Simulation summary

GGA-PBEsol gives Co$_{2}$Pd$_{3}$Pt$_{4}$ (C2/m) (remark: another spin order may be lower) a net moment per formula unit of 6.19 μB.
r2SCAN meta-GGA gives VMnB (Cmcm) a net moment per formula unit of 0.00 μB.